{"compound": "RhAg2F6", "space_group": "P2_1/c, monoclinic", "method": "DFT-r2SCAN", "ωp [eV]": 0.69, "vF,rms [×10⁵ m/s]": 0.86, "ρ0λ product [×10⁻¹⁶ Ω m²]": 93.8, "minimum plasma frequency [eV]": 0.61, "Drude plasma energy (maximum over directions) [eV]": 0.84, "ρ × λ (best axis) [×10⁻¹⁶ Ω m²]": 71.6}
{"compound": "Ga2IrLa2", "space_group": "C2/m, monoclinic", "method": "DFT-r2SCAN", "ωp [eV]": 2.92, "vF,rms [×10⁵ m/s]": 3.11, "ρ0λ product [×10⁻¹⁶ Ω m²]": 19.3, "minimum plasma frequency [eV]": 2.61, "Drude plasma energy (maximum over directions) [eV]": 3.31, "ρ × λ (best axis) [×10⁻¹⁶ Ω m²]": 15.6}
{"compound": "RhTaB", "space_group": "Cmcm, orthorhombic", "method": "DFT-r2SCAN", "ωp [eV]": 4.69, "vF,rms [×10⁵ m/s]": 4.04, "ρ0λ product [×10⁻¹⁶ Ω m²]": 10.7, "minimum plasma frequency [eV]": 2.62, "Drude plasma energy (maximum over directions) [eV]": 6.20, "ρ × λ (best axis) [×10⁻¹⁶ Ω m²]": 6.77}
{"compound": "GdI", "space_group": "R-3m, rhombohedral", "method": "r²SCAN+rVV10", "ωp [eV]": 0.90, "vF,rms [×10⁵ m/s]": 2.48, "ρ0λ product [×10⁻¹⁶ Ω m²]": 171, "minimum plasma frequency [eV]": 0.59, "Drude plasma energy (maximum over directions) [eV]": 1.02, "ρ × λ (best axis) [×10⁻¹⁶ Ω m²]": 150}
{"compound": "In3Pt2IrMg3", "space_group": "P-62m, hexagonal", "method": "DFT-r2SCAN", "ωp [eV]": 4.47, "vF,rms [×10⁵ m/s]": 6.49, "ρ0λ product [×10⁻¹⁶ Ω m²]": 17.4, "minimum plasma frequency [eV]": 3.95, "Drude plasma energy (maximum over directions) [eV]": 4.71, "ρ × λ (best axis) [×10⁻¹⁶ Ω m²]": 17.0}
{"compound": "Y3NiIr2Al3", "space_group": "P-62m", "method": "DFT-r2SCAN", "ωp [eV]": 3.21, "vF,rms [×10⁵ m/s]": 3.48, "ρ0λ product [×10⁻¹⁶ Ω m²]": 18.7, "minimum plasma frequency [eV]": 2.65, "Drude plasma energy (maximum over directions) [eV]": 4.10, "ρ × λ (best axis) [×10⁻¹⁶ Ω m²]": 9.97}
{"compound": "Sn2MgSr", "space_group": "P4/mmm, tetragonal", "method": "DFT-r2SCAN", "ωp [eV]": 6.02, "vF,rms [×10⁵ m/s]": 9.95, "ρ0λ product [×10⁻¹⁶ Ω m²]": 14.3, "minimum plasma frequency [eV]": 5.48, "Drude plasma energy (maximum over directions) [eV]": 6.27, "ρ × λ (best axis) [×10⁻¹⁶ Ω m²]": 13.8}
{"compound": "Bi3Y8SbTe4", "space_group": "R-3m, rhombohedral", "method": "r²SCAN+rVV10", "ωp [eV]": 4.19, "vF,rms [×10⁵ m/s]": 7.18, "ρ0λ product [×10⁻¹⁶ Ω m²]": 20.8, "minimum plasma frequency [eV]": 4.15, "Drude plasma energy (maximum over directions) [eV]": 4.29, "ρ × λ (best axis) [×10⁻¹⁶ Ω m²]": 20.1}
{"compound": "VAg2Se4", "space_group": "P-42m, tetragonal", "method": "r²SCAN+rVV10", "ωp [eV]": 2.21, "vF,rms [×10⁵ m/s]": 3.16, "ρ0λ product [×10⁻¹⁶ Ω m²]": 33.1, "minimum plasma frequency [eV]": 2.08, "Drude plasma energy (maximum over directions) [eV]": 2.27, "ρ × λ (best axis) [×10⁻¹⁶ Ω m²]": 32.1}
{"compound": "Nb3Mg5N8", "space_group": "R-3m, rhombohedral", "method": "DFT-r2SCAN", "ωp [eV]": 3.13, "vF,rms [×10⁵ m/s]": 4.71, "ρ0λ product [×10⁻¹⁶ Ω m²]": 24.4, "minimum plasma frequency [eV]": 2.53, "Drude plasma energy (maximum over directions) [eV]": 3.39, "ρ × λ (best axis) [×10⁻¹⁶ Ω m²]": 21.6}
{"compound": "Ni6MnZr", "space_group": "P4/mmm, tetragonal", "method": "DFT-r2SCAN", "ωp [eV]": 3.46, "vF,rms [×10⁵ m/s]": 3.29, "ρ0λ product [×10⁻¹⁶ Ω m²]": 17.3, "minimum plasma frequency [eV]": 2.24, "Drude plasma energy (maximum over directions) [eV]": 3.93, "ρ × λ (best axis) [×10⁻¹⁶ Ω m²]": 14.1}
{"compound": "PtTbSi", "space_group": "Pnma, orthorhombic", "method": "DFT-r2SCAN", "ωp [eV]": 4.06, "vF,rms [×10⁵ m/s]": 5.28, "ρ0λ product [×10⁻¹⁶ Ω m²]": 16.7, "minimum plasma frequency [eV]": 3.39, "Drude plasma energy (maximum over directions) [eV]": 5.01, "ρ × λ (best axis) [×10⁻¹⁶ Ω m²]": 10.6}
{"compound": "La4P3", "space_group": "R-3m, rhombohedral", "method": "r²SCAN+rVV10", "ωp [eV]": 1.72, "vF,rms [×10⁵ m/s]": 2.85, "ρ0λ product [×10⁻¹⁶ Ω m²]": 54.0, "minimum plasma frequency [eV]": 1.28, "Drude plasma energy (maximum over directions) [eV]": 1.90, "ρ × λ (best axis) [×10⁻¹⁶ Ω m²]": 45.2}
{"compound": "In12PdLa4", "space_group": "Im-3m, cubic", "method": "DFT-r2SCAN", "ωp [eV]": 3.16, "vF,rms [×10⁵ m/s]": 5.95, "ρ0λ product [×10⁻¹⁶ Ω m²]": 31.0}
{"compound": "AuCuSb4", "space_group": "P2_1/c, monoclinic", "method": "DFT-r2SCAN", "ωp [eV]": 4.72, "vF,rms [×10⁵ m/s]": 7.37, "ρ0λ product [×10⁻¹⁶ Ω m²]": 17.2, "minimum plasma frequency [eV]": 4.63, "Drude plasma energy (maximum over directions) [eV]": 4.82, "ρ × λ (best axis) [×10⁻¹⁶ Ω m²]": 16.5}
{"compound": "OsK2Cs3O6", "space_group": "C2/m, monoclinic", "method": "DFT-r2SCAN", "ωp [eV]": 0.36, "vF,rms [×10⁵ m/s]": 0.66, "ρ0λ product [×10⁻¹⁶ Ω m²]": 276, "minimum plasma frequency [eV]": 0.27, "Drude plasma energy (maximum over directions) [eV]": 0.40, "ρ × λ (best axis) [×10⁻¹⁶ Ω m²]": 223}